Task: estimate the r2SCAN+rVV10 result for a disordered solid solution of W₀.₉₅Pt₀.₀₅Se₂ (space group P6₃/mmc, No. 194).
Answer: formation energy -0.56 eV/atom

Task: estimate the r²SCAN result for tetragonal Sr₂Ni₃PdGe₄ (space group P-4m2, No. 115).
Answer: formation energy -0.53 eV/atom

Q: What does r2SCAN+rVV10 give for monoclinic BaSrMg₂Zn₂P₄ (space group P2₁/m, No. 11)?
A: The formation energy is -0.93 eV/atom.

Task: estimate the r2SCAN+U result for orthorhombic FrNiTiOF₅ (space group Imma, No. 74).
Answer: formation energy -3.05 eV/atom

Q: What does r²SCAN give for MgZr2Pd2 (space group P4/mbm)?
A: The formation energy is -0.59 eV/atom.

Q: What does r²SCAN give for rhombohedral YSc₂MgGa₄ (space group R-3m, No. 166)?
A: The formation energy is -0.51 eV/atom.

Task: estimate the PBEsol result for tetragonal CaY₂Zn₂Au (space group I4mm, No. 107).
Answer: formation energy -0.48 eV/atom

Task: estimate the SevenNet-0+D3(BJ) (machine-learned potential) result for HfAs2O6F2 (space group P-3m1).
Answer: formation energy -2.07 eV/atom

Task: estimate the r²SCAN result for triclinic Ra₂Rh₃O₈ (space group P-1, No. 2).
Answer: formation energy -1.55 eV/atom

Task: estimate the r2SCAN+rVV10 result for monoclinic Cs₃Sm₂BiTe₆ (space group C2/m, No. 12).
Answer: formation energy -1.36 eV/atom

Q: What does SOGGA give for CuNiP (space group F-43m)?
A: The formation energy is -0.31 eV/atom.

Task: estimate the r2SCAN+U result for BiNiO3 (space group P-1).
Answer: formation energy -1.19 eV/atom

Task: estimate the r²SCAN result for Ni2Pt9Zn (space group P4/mmm).
Answer: formation energy -0.18 eV/atom

Q: What does LDA+SOC give for BaCaZnAu2 (space group I-4m2) (remark: doubtful: it includes the strain energy of another functional's geometry)?
A: The formation energy is -0.55 eV/atom.

Task: estimate the r2SCAN+D4 result for monoclinic Nb₂Te (space group P2₁/m, No. 11).
Answer: formation energy -0.31 eV/atom

Q: What does r²SCAN give for hexagonal CaNi₃RhC (space group P6/mmm, No. 191)?
A: The formation energy is -0.15 eV/atom.

Q: What does r²SCAN give for orthorhombic ScZrCu (space group Fmmm, No. 69)?
A: The formation energy is -0.14 eV/atom.

Q: What does r2SCAN-L give for tetragonal LaPtSiN (space group P4/nmm, No. 129)?
A: The formation energy is -1.27 eV/atom.

Q: What does PET-OMAD-S (machine-learned potential) give for cubic Nb₃Rh (space group Fm-3m, No. 225)?
A: The formation energy is -0.21 eV/atom.

Q: What does PBEsol give for triclinic Sr₂MgMoO₆ (space group P-1, No. 2)?
A: The formation energy is -2.73 eV/atom.

Q: What does r²SCAN give for tetragonal KSrHfTaN₄ (space group P4/nmm, No. 129)?
A: The formation energy is -1.32 eV/atom.

Q: What does r²SCAN give for monoclinic CuZn(SO₄)₂ (space group C2/m, No. 12)?
A: The formation energy is -1.39 eV/atom.

Q: What does r2SCAN+rVV10 give for LaYbS3 (space group Cmcm)?
A: The formation energy is -2.32 eV/atom.

Q: What does r²SCAN give for TiTaMnRu (space group P4mm)?
A: The formation energy is -0.44 eV/atom.